First-principles data

PBEsol gives V3Cu4 in #69 a volume of the conventional unit cell of 336.6 Å³ and a number of atoms in the cell of 28.
r2SCAN+rVV10 gives Bi2MgO4 in #14 a volume of the conventional unit cell (Z = 4) of 430.1 Å³ and a volume per atom of 15.36 Å³.
GFN1-xTB (tight binding) predicts that IrRh7 in Fm-3m has a volume of the conventional unit cell (32 atoms) of 457.6 Å³ and a volume per atom of 14.30 Å³.
r2SCAN predicts that V5RhAl2 in #115 has a volume of the conventional unit cell (Z = 1) of 108.0 Å³ and a volume per atom of 13.50 Å³.